cubic MgTaFe$_4$ (space group F$\bar{4}$3m); r2SCAN+SOC; orbital contribution to the Ta magnetic moment with spins oriented along the a axis -0.056 μB; orbital contribution to the Fe magnetic moment with spins oriented along the a axis 0.054 μB